Q: What does r2SCAN give for Ba3LaNb2O9 (#164)?
A: The Curie Weiss temperature is 17 K.

Q: What does r2SCAN give for Gd3MgAlS7 (#173)?
A: The Curie Weiss temperature is -6.7 K.

Task: estimate the r²SCAN+U result for CuZnPdO4 (#74).
Answer: Curie Weiss temperature 4.6 K

Q: What does r²SCAN+U give for LaCr(PO4)2 (#147)?
A: The Curie Weiss temperature is 0.53 K.

Q: What does r2SCAN give for NbFeCoZn (#216)?
A: The Curie Weiss temperature is -562 K.

Task: estimate the r²SCAN+U result for Li4CrW2SbO12 (#1).
Answer: Curie Weiss temperature -19 K

Q: What does r2SCAN give for Sr2Cu3O4Cl2 (#139)?
A: The Curie Weiss temperature is -159 K.

Task: estimate the r²SCAN+U result for LiPbWF8 (#82).
Answer: Curie Weiss temperature -0.090 K

Q: What does r2SCAN give for SrLaMnRuO6 (#7)?
A: The Curie Weiss temperature is -470 K.

Q: What does r2SCAN give for La2Y3Pd2 (#12)?
A: The Curie Weiss temperature is 86 K.

Q: What does r²SCAN+U give for FeCrF5 (#2)?
A: The Curie Weiss temperature is -63 K.

Task: estimate the r2SCAN result for Rb2UTa3O12 (R-3m).
Answer: Curie Weiss temperature 14 K

Task: estimate the r2SCAN result for Co2N (#58) (remark: The state that began with all its spins parallel has moments of quite other sizes, and lies 28 meV per spin above this order in r2SCAN, which is far less than in the model. So its spins don't follow the model, and none of these values can be relied on).
Answer: Curie Weiss temperature -649 K

Q: What does r2SCAN give for Fe2AlGe (#221)?
A: The Curie Weiss temperature is -1430 K.

Task: estimate the r2SCAN result for NiRh5Pt4 (P4/mmm).
Answer: Curie Weiss temperature 201 K

Task: estimate the r2SCAN result for CrGeOS (#8).
Answer: Curie Weiss temperature -296 K

Q: What does r²SCAN+U+rVV10 give for RbCdVCl6 (#5)?
A: The Curie Weiss temperature is -3.5 K.

Task: estimate the r2SCAN result for Ca2CoAgN (#123).
Answer: Curie Weiss temperature -580 K and magnon bandwidth 499 meV

Q: What does r2SCAN give for Ag2FeO4 (Fddd)?
A: The Curie Weiss temperature is 127 K.